## monoclinic BaBOF3 (P2_1/c, monoclinic)
HSE06 results
ν of the strongest IR band at the HSE06 level: 1107 cm-1
maximum IR mode intensity calculated with HSE06: 805 km/mol per formula unit
total IR intensity per unit volume (HSE06): 36.76 km/mol per Å³
fraction of the total IR intensity in the strongest line (HSE06): 27 %
ω_max(Γ) in HSE06 without LO-TO splitting: 1260 cm-1